Computed values

CaZn11Ga (C2/m) | DFT-r2SCAN | n(Zn 3d) per atom summed over filled states 10 | occupied Zn 3d band center relative to the Fermi level -7.83 eV | n(Ga 4s) per atom summed over filled states 1.6 | occupied Ga 4s band center relative to the Fermi level -7.16 eV | n(Ga 4p) per atom summed over filled states 3.6 | occupied Ga 4p band center relative to the Fermi level -3.96 eV
PbCdSnS₃ (P3m1), -1.5% biaxial strain in the (0001) plane | DFT-PBEsol | lowest optical phonon frequency at Γ (imaginary shown as negative) 56.27 1/cm
Cs₂MgSnS₄ (I-4) | r2SCAN+rVV10 shifted to the HSE06 gap | long-wavelength refractive index 2.04 | optical dielectric constant 4.17 | real part of the complex refractive index at 589 nm 2.13 | long-wavelength birefringence 0.098 | birefringence Δn at 589 nm 0.109 | Abbe's number 16
Sb in place of Si at the interface of NiSi2(111) on Si(111), type A, 1.95×10¹⁴ per cm² | DFT-r2SCAN (remark: a nearly equal site gives another shift; a lone dopant may differ; an idealized interface; this method failed its lab check) | relative energy (Si site in bulk-like NiSi₂ vs. main interface site) 1.34 eV
ordered Cs₀.₇₅Na₀.₂₅Pb (P2₁/m), arsenic incorporated on the lead sublattice (5-fold site), 1 in 16 | DFT (LDA) (remark: doubtful: it includes the strain energy of another functional's geometry) | ΔE_sub -0.06 eV
In₂AlGaTe₄ (P1) | DFT-r2SCAN | lowest optical phonon frequency at Γ (imaginary shown as negative) 23.60 1/cm
rock-salt ZnO (Fm-3m) | rev-vdW-DF2 | volumetric mass density 6.764 g/cm^3 | mean nearest-neighbor separation 2.154 Å | lattice parameter along the a axis 4.307 Å | average distance from the Zn site to its 2 nearest neighbors 2.154 Å; vs experiment: density = 6.91 g/cm³ (rock salt), a = 4.27 Å (rock salt, 298 K, high-pressure phase, extrapolated to zero pressure, high-pressure X-ray diffraction)
Y₃AlS₆ (Cmc2₁) | DFT-r2SCAN (remark: signs depend on the cell's orientation) | piezoelectric constant d15 2.7 pC/N | piezoelectric constant d24 -0.1 pC/N | piezoelectric constant d31 -0.4 pC/N | piezoelectric constant d32 -2.0 pC/N | piezoelectric constant d33 1.0 pC/N
TaVMo₂O₁₁ (R3m), sheet, 1 layer | SevenNet-0+D3(BJ) (machine-learned potential) | energy of cleavage 0.46 J m⁻²
Mg₄SnBi (C2/c) | DFT-r2SCAN | real part of the dielectric constant at a wavelength of 633 nm 17 | optical dielectric constant (imaginary part, 633 nm) 25
HgZnS2 (Cm), at 300 K | DFT-r2SCAN | lattice contribution to the thermal conductivity 1.3 W m-1 K-1 | monoisotopic lattice thermal conductivity 1.4 W m-1 K-1 | κ_L at 100 nm grain size 1.0 W m-1 K-1 | lattice thermal diffusivity (D_lat) 0.79 mm²/s | heat capacity at constant volume (C_v) 1.70 MJ/(m³ K) | heat-capacity-weighted anharmonic phonon linewidth as a percentage of frequency 3.7
AgMnF₄ (P2₁/c) | r2SCAN+U | depth of the other spin channel's band edge below the valence band maximum 0.15 eV | E_CBM(opposite spin) − E_CBM 1.68 eV
ScZr₂As₃ (C2/m) | DFT-r2SCAN | R at λ = 450 nm 43 % | R at λ = 550 nm 38 % | R at λ = 633 nm 37 % | R at λ = 650 nm 37 %
Sc₂HfCu (P4/mmm) | MACE-MPA-0 (machine-learned potential) | enthalpy of formation -0.12 eV/atom
Mg₃Nb₂O₈ (C2/m) | DFT-r2SCAN | Fröhlich polaron constant α of conduction electrons 4.15 | electron polaron binding energy E_p 360 meV | hole Fröhlich coupling constant 4.41 | E_bind of the hole polaron 386 meV
C₁₄H₁₁ErN₂O₁₁ (P-1) | r2SCAN+rVV10 | avg. Bader charge (N) -1.32 e | avg. Bader charge (H) 0.45 e | avg. Bader charge (Er) 2.30 e | avg. Bader charge (C) 0.66 e | avg. Bader charge (O) -1.26 e
FrSc(SeO4)2 (P-3), interstitial O | DFT-HSE06 | E(+1/+2) - E_VBM 0.24 eV | E_CBM - E(+1/+2) 5.97 eV | E(0/+1) - E_VBM 1.29 eV | E_CBM - E(0/+1) 4.93 eV | E(-2/0) - E_VBM 4.29 eV | E_CBM - E(-2/0) 1.93 eV
largely disordered PbZn deposited on amorphous Al₂O₃ | DFT-r2SCAN (remark: a learned potential made the glass; this method failed its lab check) | WF_eff 3.926 eV
Zr₃P (Cmcm) | DFT-r2SCAN | volumetric mass density 6.32 g/cm^3 | energy relative to competing phases 29 meV per atom | atomisation energy per atom 6.03 eV/atom | N(E_F) 0.75 per eV per atom
Mg₈Pd₁₉AuP₈ (I4/mmm) | optB88-vdW | DOS within ~0.4 eV of E_F 0.235 states/eV per atom
Ti₆AgGe (P-6m2) | MS1 | calculated E_gap 0.00 eV
C₁₅H₁₆N₂S (P-1) | r2SCAN+rVV10 | formation energy relative to the convex hull 146 meV per atom | atomisation energy per atom 4.92 eV/atom | volumetric mass density 1.33 g/cm^3
Al₄NP₂As (Pmm2) | DFT-HSE06 (remark: doubtful) | calculated direct band gap 0.517 eV
SrRu₂SiP (I4mm) | DFT (LDA) | volume per atom 16.9 Å3/atom